DFT results

At the r²SCAN shifted to the HSE06 gap level, RbCuH₂ in Fd-3m, cubic shows a direct absorption onset at α = 10 μm⁻¹ of 4.34 eV, an α_dir(589 nm) of 0.00 per μm and an ideal solar cell efficiency η (thickness L = 0.5 μm, direct absorption) of 0.3 %.

According to r²SCAN+rVV10 shifted to the HSE06 gap, TlCuBr5 in C2/c has a direct absorption onset at α = 10 μm⁻¹ of 1.69 eV and an ideal solar cell efficiency η (thickness L = 0.5 μm, direct absorption) of 23.4 %.

According to r²SCAN shifted to the HSE06 gap, KSrCoH6 in F-43m has a direct absorption onset at α = 10 μm⁻¹ of 5.97 eV, an α_dir(589 nm) of 0.00 per μm and an ideal solar cell efficiency η (thickness L = 0.5 μm, direct absorption) of 0.0 %.

According to r²SCAN shifted to the HSE06 gap, Cs₂NaPuF₆ in Fm-3m, cubic has a direct absorption onset at α = 10 μm⁻¹ of 6.57 eV, an α_dir(589 nm) of 0.00 per μm and an ideal solar cell efficiency η (thickness L = 0.5 μm, direct absorption) of 0.0 %.

At the r²SCAN+rVV10 shifted to the HSE06 gap level, Rb₂GeCl₆ in Fm-3m, cubic shows a direct absorption onset at α = 10 μm⁻¹ of 4.66 eV, an α_dir(589 nm) of 0.00 per μm and an ideal solar cell efficiency η (thickness L = 0.5 μm, direct absorption) of 0.2 %.

According to r²SCAN shifted to the HSE06 gap, CaCu₃Ga₂Nb₂O₁₂ in Pn-3, cubic has a direct absorption onset at α = 10 μm⁻¹ of 3.85 eV, an α_dir(589 nm) of 0.00 per μm and an ideal solar cell efficiency η (thickness L = 0.5 μm, direct absorption) of 0.8 %.

At the r²SCAN+rVV10 shifted to the HSE06 gap level, Cs₄CaCd₃Cl₁₂ in Im-3m, cubic shows a direct absorption onset at α = 10 μm⁻¹ of 5.53 eV, an α_dir(589 nm) of 0.00 per μm and an ideal solar cell efficiency η (thickness L = 0.5 μm, direct absorption) of 0.0 %.

According to r²SCAN shifted to the HSE06 gap, ordered Na₀.₂₅Li₀.₇₅PaO₃ in Im-3, cubic has a direct absorption onset at α = 10 μm⁻¹ of 5.75 eV, an α_dir(589 nm) of 0.00 per μm and an ideal solar cell efficiency η (thickness L = 0.5 μm, direct absorption) of 0.0 %.

At the r²SCAN shifted to the HSE06 gap level, BaLaMgTaO₆ in F-43m, cubic shows a direct absorption onset at α = 10 μm⁻¹ of 5.32 eV, an α_dir(589 nm) of 0.00 per μm and an ideal solar cell efficiency η (thickness L = 0.5 μm, direct absorption) of 0.0 %.

According to r²SCAN shifted to the HSE06 gap, Cs₃P₆N₁₁ in P4₁32, cubic has a direct absorption onset at α = 10 μm⁻¹ of 6.64 eV, an α_dir(589 nm) of 0.00 per μm and an ideal solar cell efficiency η (thickness L = 0.5 μm, direct absorption) of 0.0 %.